Computed values

N4 Sc1 Zr4 in C2/m by DFT (r2SCAN) => magnetic moment per formula unit 0.00 μB
Cs2CuHg2O4 in C2/c by r²SCAN+rVV10 => total magnetic moment 0.00 μB/formula unit